r²SCAN predicts that AlInIr₂Co₂Hf₂ (P4̄m2) has a volume of 15.6 Å^3/atom.